Computed values

compound & symmetry & case & method & remark & electron effective mass [m_e] \\
\hline
PbZrTi$_2$O$_7$ & P2$_1$/m & using the PbHf$_2$ZrO$_7$ cell parameters & DFT-r2SCAN & doubtful & 3.36 \\